Simulation summary

At the r²SCAN level, hexagonal KCa(CO<sub>3</sub>)F (potassium calcium carbonate fluoride) [No. 187] shows a first-neighbor distance r(C–O) of 1.28 angstrom, a first-neighbor distance r(Ca–F) of 2.23 angstrom and a first-neighbor distance r(K–O) of 2.77 angstrom.